Simulation summary

We ran SevenNet-l3i5 (machine-learned potential) on Pb3CdSSe3 in Imm2, #44 (ordered Imm2 structure with 50% unlike-atom pairs) and found that its highest zone-centre vibration of the computed cell is 185.5 cm⁻¹ and its energy relative to the Amm2 order is 6.577 meV/atom.
When WMo3O12 in P4, #75 is calculated with HSE, the highest zone-centre vibration of the computed cell is 1085 cm⁻¹.
When In5AsP2SO2 in Pmm2 is calculated with r²SCAN (remark: doubtful: differences from other cells or methods may come from unequal k-meshes, smearings or other settings), the highest zone-centre vibration of the computed cell is 516.0 cm⁻¹.
We ran GGA-PBEsol on AlGaInBN4 in I-4, #82 and found that its highest zone-centre vibration of the computed cell is 753.0 cm⁻¹.
We ran PET-MAD-S 1.6 (machine-learned potential) on NbB4 in C2/m, #12 and found that its highest zone-centre vibration of the computed cell is 866.2 cm⁻¹.
When ZnCaSrTe3 in Cmcm, #63 is calculated with PET-OMAD-S (machine-learned potential), the highest zone-centre vibration of the computed cell is 203.1 cm⁻¹.
We ran PET-OMAD-S (machine-learned potential) on Sn3Ga2Cd2 in C2/c, #15 (ordered P-1 structure with 75% unlike-atom pairs) and found that its highest zone-centre vibration of the computed cell is 151.9 cm⁻¹.
When SiGeO4 in I-4, #82 (SL with (m, n) = (1, 1)) is calculated with r²SCAN, the highest zone-centre vibration of the computed cell is 1030 cm⁻¹.
When TiTaNb2Si2 in Immm, #71 is calculated with PET-OMat-S (machine-learned potential), the highest zone-centre vibration of the computed cell is 402.0 cm⁻¹.
When Ni3W in R-3m, #166 is calculated with MACE-MPA-0 (machine-learned potential), the highest zone-centre vibration of the computed cell is 229.9 cm⁻¹.
When SnPdAg in Amm2, #38 is calculated with PET-OMat-S (machine-learned potential), the highest zone-centre vibration of the computed cell is 183.2 cm⁻¹.
We ran HSE12s on Cu2KRbO2 in Amm2, #38 and found that its highest zone-centre vibration of the computed cell is 630.4 cm⁻¹ and its energy of mixing from KCuO and RbCuO in the Cmcm structure is 5.708 meV/atom.